DFT results

crystal  symmetry  case  functional  acoustic phonons' share of the holes' resistance, to the nearest 5% [%]  holes' density-of-states mass on HSE06's bands [mₑ]
Al₂As₂GaLiSe₂  P-4m2  carriers: holes  PBEsol, with HSE06's band energies  5  0.66